Simulation summary

Task: estimate the r2SCAN+DMFT at 600 K with a fixed double counting result for V6NiGe (Pm-3, cubic) (double counting: fixed, bands: r2scan, kelvin: 600).
Answer: magnetic-ion contribution to the states at the poorer edge of the DMFT gap (0 if there is no gap or a wide band sets it) 0.00 % and electronic heat capacity coefficient by DMFT 51.2 mJ/(mol K²)

Task: estimate the r2SCAN result for CrNiRh2 (I4/mmm, tetragonal).
Answer: E_hull 59 meV atom⁻¹, E_coh 4.81 eV atom⁻¹, D(E_F) 1.06 per eV per atom, bare linear specific-heat coefficient γ_b 10.04 mJ/(mol K²) and density ρ 10.24 g/cm^3

Q: What does r2SCAN give for SmCdGa (P-62m, hexagonal)?
A: The phonon entropy S_ph(50 K) is 17.4 J/(mol K), the phonon entropy S_ph(100 K) is 50.7 J/(mol K), the phonon entropy S_ph(200 K) is 96.6 J/(mol K), the phonon entropy S_ph(298 K) is 125.1 J/(mol K), the phonon entropy S_ph(600 K) is 176.7 J/(mol K) and the phonon entropy S_ph(1000 K) is 214.8 J/(mol K).

Task: estimate the r2SCAN result for B2 TiRu (Pm-3m).
Answer: phonon entropy S_ph(50 K) 1.8 J/(mol K), phonon entropy S_ph(100 K) 11.6 J/(mol K), phonon entropy S_ph(200 K) 34.4 J/(mol K), phonon entropy S_ph(298 K) 51.6 J/(mol K), phonon entropy S_ph(600 K) 84.8 J/(mol K) and phonon entropy S_ph(1000 K) 109.8 J/(mol K)

Q: What does r2SCAN give for CaGeF6 (R-3, rhombohedral)?
A: The isochoric molar heat capacity at 50 K is 36.0 J/(mol K), the isochoric molar heat capacity at 100 K is 76.8 J/(mol K), the isochoric molar heat capacity at 200 K is 133.6 J/(mol K), the isochoric molar heat capacity at 298 K is 160.8 J/(mol K), the isochoric molar heat capacity at 600 K is 188.0 J/(mol K) and the isochoric molar heat capacity at 1000 K is 195.2 J/(mol K).

Q: What does r2SCAN+rVV10 give for BaSrMgSe3 (Pnma, orthorhombic)?
A: The phonon entropy S_ph(50 K) is 33.6 J/(mol K), the phonon entropy S_ph(100 K) is 94.2 J/(mol K), the phonon entropy S_ph(200 K) is 180.6 J/(mol K), the phonon entropy S_ph(298 K) is 236.4 J/(mol K), the phonon entropy S_ph(600 K) is 338.4 J/(mol K) and the phonon entropy S_ph(1000 K) is 414.0 J/(mol K).

Task: estimate the PBEsol+DMFT result for VAl (Cmcm, orthorhombic).
Answer: electronic specific heat coefficient 4.306 mJ/(mol K²)

Task: estimate the r2SCAN+rVV10 result for Ag2As2Se5 (C2/m, monoclinic).
Answer: E_hull 96 meV atom⁻¹, E_coh 2.92 eV atom⁻¹, D(E_F) 0.36 per eV per atom, bare linear specific-heat coefficient γ_b 7.56 mJ/(mol K²) and density ρ 5.52 g/cm^3